Task: estimate the r2SCAN+rVV10 result for SnPb3Cl4I4 in P1.
Answer: Sn–neighbour distance averaged over the 7 closest atoms 3.163 angstrom